Compound & Space group & System & Method & Remark & Result & experiment \\
\hline
huanzalaite (magnesium wolframate) & - & Lu$_\text{W}$, 1-in-8 replacement & r2SCAN meta-GGA & doubtful: two programs disagree under PBEsol & substitution energy 4.24 eV & - \\
YLa$_3$O$_6$ & Ia$\bar{3}$, No. 206 & free holes & HSE06 with spin–orbit coupling & - & Seebeck coefficient at 900 K (doping 1e+18 per cm³) 764 μV/K; Seebeck coefficient at 900 K (doping 1e+19 per cm³) 565 μV/K; Seebeck coefficient at 900 K (doping 1e+20 per cm³) 369 μV/K; Seebeck coefficient at 900 K (doping 1e+21 per cm³) 186 μV/K & - \\
germanium(II) telluride & Pnma, No. 62 & - & r²SCAN+D4 & - & formation energy -0.02 eV/atom & GeTe (R3m): formation enthalpy = -7.8 kcal/mol, or -0.169 eV/atom (298 K) \\
Sn$_2$Rh$_2$Ba & Fddd, No. 70 & - & r2SCAN meta-GGA & - & states at Fermi level with spin-orbit coupling 0.67 per eV per atom & - \\
RbTl2In3Cl6 & C2/m & - & r²SCAN+rVV10 & - & formation energy -1.23 eV/atom & - \\
Mg$_3$BeS$_4$ & P$\bar{4}$3m, No. 215 & - & DFT (PBEsol) & - & formation energy -1.28 eV/atom & - \\
Bi$_3$Ca$_9$N$_2$ & P$\bar{3}$m1, No. 164 & - & r²SCAN+rVV10 & - & wavelength (dip in reflectance) 610 nm; reflectance (dip in reflectance) 17 % & - \\
SnAu$_2$K$_2$S$_4$ & P$\bar{1}$, No. 2 & Vac$_\text{K}$, crystallographic site 2i, (x, y, z) = (0.03, 0.26, 0.08) & r²SCAN+rVV10 with HSE06 band edges & further charges may be stable & emission width at 300 K (electron capture at charge 0) 0.52 eV & - \\
Au$_2$Rb$_3$I & I4/mmm, No. 139 & - & r2SCAN meta-GGA & - & hole mass (in the ab plane) 2.3 m_e; hole mass (along c) 6.7 m_e & - \\
MgSrBaTeO$_6$ & F$\bar{4}$3m, No. 216 & conduction-band electrons & HSE06 with spin–orbit coupling & - & highest power factor over relaxation time (300 K) 2.5 ×10¹⁰ W/(m K² s); highest power factor over relaxation time (600 K) 6.9 ×10¹⁰ W/(m K² s); highest power factor over relaxation time (900 K) 12 ×10¹⁰ W/(m K² s) & - \\
Al$_3$InP$_4$ & P$\bar{4}$3m, No. 215 & Mg$_\text{In}$ & DD-RSH-CAM & - & zero phonon line (electron capture at charge 0) 2.31 eV; relaxation energy (electron capture at charge 0) 0.37 eV; mean phonon energy (electron capture at charge 0) 38 meV; lower bound on the Huang Rhys factor (electron capture at charge 0) 9.9; classical barrier to nonradiative capture (electron capture at charge 0) 2.52 eV; emission peak if radiative (electron capture at charge 0) 1.94 eV & - \\
Heusler Co2FeSn & Fm-3m & - & PBEsol+DMFT at 600 K with a fixed double counting, paramagnetic & - & paramagnet's gap by DMFT 0.0 eV; largest instantaneous local moment along one axis by DMFT 2.81 μB; paramagnet's largest lasting local moment along one axis by DMFT 2.64 μB & - \\
baddeleyite-type titanium(IV) oxide & - & +3% biaxial strain parallel to (001), zero out-of-plane strain & DFT (PBEsol) & - & mean distance to the nearest neighbour 1.909 Å; shortest distance from O to its first shell of neighbours 1.876 Å; longest distance from O to its first shell of neighbours 2.380 Å & - \\
Cu$_2$PtNb & P4/mmm, No. 123 & - & r2SCAN meta-GGA & - & lowest optical phonon at the zone centre (negative if imaginary) 76.97 cm⁻¹ & - \\
LaAuIn2Si & Imm2 & - & r2SCAN meta-GGA & - & lowest optical phonon at the zone centre (negative if imaginary) -57.48 cm⁻¹ & - \\
RbAg3Br4 & I-42m & - & r²SCAN+rVV10 & - & nearest neighbours (Ag–Br) 2.68 Å; nearest neighbours (Rb–Br) 3.35 Å & - \\